Calculated properties

tetragonal AgPbOBr in P4/nmm, #129; r2SCAN+rVV10; effective hole mass mh* along the direction of largest mass 6.19 m0; energy separation between the highest and second-highest valence bands at the VBM k-point 1.12 eV; smallest vertical gap to the next band up among states near the conduction band edge 0.99 eV; smallest separation ΔE_min to the next band for near-edge hole states 0.74 eV; avg. intralayer electron eff. mass 0.28 m0
orthorhombic MgCoGa2 in Pnma, #62; PBE; density 5.92 g/cm³; ΔE vs. competing phases -51 meV per atom; cohesive energy of the solid 3.22 eV per atom; electronic density of states at the Fermi level N(EF) 0.19 per eV per atom